First-principles data

When H2 Mg2 O5 Si1 (Imm2, no. 44) is calculated with MACE-MPA-0 (machine-learned potential), the cell volume is 481.6 Å³, the number of formula units Z is 4 and the volume per atom is 12.04 Å³.
When Ag1 As1 Cu1 P3 (P21/c, no. 14) is calculated with r2SCAN+rVV10, the cell volume (Z = 4) is 427.9 Å³.
When Ge2 Si4 Ti2 V1 (C222, no. 21) is calculated with r²SCAN, the cell volume (Z = 2) is 253.3 Å³.
We ran rev-vdW-DF2 on Pd3 Sb2 Te2 (R-3m, no. 166) and found that its cell volume (hexagonal axes) is 492.0 Å³ and its number of formula units Z is 3.
When Nb1 S8 Zr3 (R-3m, no. 166) is calculated with rVV10, the cell volume (hexagonal axes, Z = 3) is 814.4 Å³.
When LaBiAl2O6 (P-3m1) is calculated with GGA-PBE, the cell volume (10 atoms) is 135.3 Å³ and the volume per atom is 13.53 Å³.
We ran MS2 on Ir1 Pd3 (Pm-3m, no. 221) and found that its cell volume (4 atoms) is 57.52 Å³.
We ran r²SCAN on Ca1 O4 Zn3 (Cm, no. 8) and found that its cell volume is 208.8 Å³ and its number of atoms in the cell is 16.
When Cr1 Li1 S2 (C2/m, no. 12) is calculated with MACE-MPA-0 (machine-learned potential), the cell volume (8 atoms) is 128.1 Å³.
We ran r²SCAN on Co9 Ni3 Sc1 Sn9 Zr8 (P31m, no. 157) and found that its cell volume (Z = 1) is 527.1 Å³.
We ran r2SCAN+rVV10 on F1 La8 P3 Se4 (R-3m, no. 166) and found that its cell volume (hexagonal axes, Z = 3) is 1291 Å³.
When Cs1 F5 Na2 Ni1 (P4/mbm, no. 127) is calculated with PBE+U, the cell volume (18 atoms) is 290.9 Å³ and the volume per atom is 16.16 Å³.
We ran HSEsol on Pt3P2 (P-4m2) and found that its cell volume (Z = 1) is 75.57 Å³ and its volume per atom is 15.11 Å³.
We ran PET-OMat-S (machine-learned potential) on Cd2 Mg2 S5 Zn1 (Imm2, no. 44) and found that its cell volume is 473.2 Å³ and its number of formula units Z is 2.
We ran PET-OMAD-S (machine-learned potential) on rhombohedral antimony (R-3m, no. 166) and found that its cell volume (hexagonal axes, 6 atoms) is 178.5 Å³.
When Hf3 Si8 V1 (C222, no. 21) is calculated with r²SCAN, the cell volume is 362.6 Å³ and the number of atoms in the cell is 24.
When As3 Cd2 K1 Zn2 (R-3m, no. 166) is calculated with GGA-PBEsol, the cell volume (hexagonal axes, Z = 3) is 570.8 Å³.
When TlCu2TaS4 (Ama2) is calculated with r²SCAN, the cell volume (32 atoms) is 752.3 Å³.
When Nb1 O8 Rb3 (I-42m, no. 121) is calculated with MACE-MPA-0 (machine-learned potential), the cell volume (Z = 2) is 425.3 Å³ and the volume per atom is 17.72 Å³.
We ran PET-OMAD-S (machine-learned potential) on C3 Mo1 Si2 (I-4m2, no. 119) and found that its cell volume is 133.5 Å³, its number of atoms in the cell is 12 and its volume per atom is 11.13 Å³.
When BaAgAs (P-6m2) is calculated with r2SCAN+rVV10, the cell volume is 246.0 Å³, the number of formula units Z is 3 and the volume per atom is 27.33 Å³.
When Ba2 Br1 Sb1 (R-3m, no. 166) is calculated with rSCAN, the cell volume (hexagonal axes, 12 atoms) is 512.8 Å³.
We ran GGA-PBEsol on K6 Nb1 Sb1 Se8 (R3, no. 146) and found that its cell volume (hexagonal axes) is 1506 Å³ and its number of atoms in the cell is 48.
When Mo4 N3 (C2/m, no. 12) is calculated with BEEF-vdW, the cell volume is 154.6 Å³, the number of formula units Z is 2 and the volume per atom is 11.04 Å³.
When Ir2 Nb3 Zr3 (Pmm2, no. 25) is calculated with r2SCAN-L, the cell volume (Z = 1) is 147.4 Å³.
We ran r²SCAN on Bi2 F2 Mn3 O8 (C2/m, no. 12) and found that its cell volume is 383.7 Å³ and its number of formula units Z is 2.
When ZnO (P63mc) is calculated with SevenNet-l3i5 (machine-learned potential), the cell volume (8 atoms) is 99.22 Å³ and the volume per atom is 12.40 Å³.
We ran MACE-MPA-0 (machine-learned potential) on Co3 Pt2 W5 (P4/mmm, no. 123) and found that its cell volume is 140.7 Å³, its number of formula units Z is 1 and its volume per atom is 14.07 Å³.
We ran PET-OMAD-S (machine-learned potential) on Cl3 F1 Rb4 (Pm-3m, no. 221) and found that its cell volume (8 atoms) is 260.7 Å³ and its volume per atom is 32.59 Å³.
When K2Te (Fm-3m) is calculated with optB88-vdW, the cell volume is 536.2 Å³ and the number of atoms in the cell is 12.
When Ba1 O1 Sn1 Sr2 (P4/mmm, no. 123) is calculated with r²SCAN, the cell volume (Z = 1) is 146.0 Å³.
When Nb1 Rb3 Se4 (I-42m, no. 121) is calculated with MACE-MPA-0+D3(BJ) (machine-learned potential), the cell volume (Z = 2) is 684.0 Å³.